First-principles data

PET-OMAD-S (machine-learned potential) gives La2PtPb3 in Imm2 a volume of the unit cell of 356.2 Å³, a number of atoms in the cell of 12 and a volume per atom of 29.68 Å³.
HSEsol predicts that Li₂BaMg₂Te₄ in P2/m has a volume of the unit cell (Z = 1) of 301.0 Å³.
r²SCAN+rVV10 gives RbPtAuSe₂ in Cmcm a volume of the unit cell of 530.2 Å³, a number of atoms in the cell of 20 and a volume per atom of 26.51 Å³.
PET-OMat-S (machine-learned potential) predicts that RhCo in R3̄m has a volume of the unit cell (hexagonal axes, 6 atoms) of 76.38 Å³.
PBEsol predicts that Cs₂AuAs in Cmcm has a volume of the unit cell (Z = 4) of 560.5 Å³.
r²SCAN-L gives PbTe₂ in I4/mcm a unit cell volume (12 atoms) of 407.5 Å³.
r2SCAN gives NbCoGa₂ in P4/mmm a volume of the unit cell (Z = 1) of 55.88 Å³.
r2SCAN gives Na₂NiO₂ in Immm a conventional cell volume of 121.2 Å³ and a number of formula units Z of 2.
r2SCAN predicts that Pt₂W₃O₁₂ in Cmm2 has a volume of the conventional unit cell of 409.4 Å³ and a number of formula units Z of 2.
rev-vdW-DF2 predicts that SnGeN2 in P-6m2 has a unit cell volume (4 atoms) of 63.43 Å³ and a volume per atom of 15.86 Å³.
rev-vdW-DF2 predicts that W₃VS₈ in P6̄m2 has a volume of the unit cell of 213.2 Å³, a number of formula units Z of 1 and a volume per atom of 17.77 Å³.
r2SCAN predicts that PdAl₂ in Fm3̄m has a volume of the conventional unit cell of 205.7 Å³ and a number of formula units Z of 4.